{"formula": "WMoN2", "sg": "P63/mmc", "xc": "DFT (PBEsol)", "unit cell volume [Å³]": 79.52, "number of atoms in the cell": 8, "volume per atom [Å³]": 9.940}
{"formula": "CaPb3Ge2O8", "sg": "C2", "xc": "PBEsol0", "conventional cell volume [Å³]": 415.4, "number of atoms in the cell": 28}
{"formula": "SrLaBiZnO6", "sg": "P21", "xc": "r2SCAN meta-GGA", "unit cell volume [Å³]": 272.0, "number of atoms in the cell": 20}
{"formula": "RbRhSnBr6", "sg": "R3", "xc": "vdW-DF-cx", "cell volume (hexagonal axes) [Å³]": 795.4, "number of atoms in the cell": 27}
{"formula": "rhombohedral silver tantalate", "sg": "R3c", "xc": "PBE+D3", "volume of the unit cell (hexagonal axes) [Å³]": 366.3, "number of formula units Z": 6}
{"formula": "RbNbAsO5Cl", "sg": "P4/nmm", "xc": "MACE-MPA-0 (machine-learned potential)", "unit-cell volume (Z = 2) [Å³]": 367.5}
{"formula": "CdZn3SeSTe2", "sg": "Cm", "xc": "DFT (PBE)", "unit cell volume (16 atoms) [Å³]": 432.2}
{"formula": "C8H12O4", "sg": "P-1", "xc": "PET-OMat-S+D3(BJ) (machine-learned potential)", "cell volume [Å³]": 190.7, "number of formula units Z": 1}
{"formula": "InB4P3As2", "sg": "I-4m2", "xc": "GFN1-xTB (tight binding)", "cell volume V [Å³]": 292.8, "number of formula units Z": 2}
{"formula": "PdHgF6", "sg": "R-3", "xc": "LDA+U", "unit cell volume (hexagonal axes) [Å³]": 300.4, "number of formula units Z": 3}
{"formula": "HfZr3Pt4Ge4", "sg": "P-43m", "xc": "PET-OMat-S (machine-learned potential)", "cell volume V [Å³]": 238.0, "number of atoms in the cell": 12}
{"formula": "Ir4Si5", "sg": "P-4c2", "xc": "r2SCAN+rVV10", "volume of the unit cell (36 atoms) [Å³]": 531.7, "volume per atom [Å³]": 14.77}